{"compound": "Zr2Ir2SbAs", "space_group": "P-4m2", "system": "compare: mixture", "method": "PBEsol", "electronic band gap from the PBE functional revised for solids (PBEsol) [eV]": 0.89}